MACE-MPA-0 (machine-learned potential) gives the (0 0 1) Mg4ZnO5 surface in Immm (14.8 Å thick) an E_surf of 1.98 J m⁻².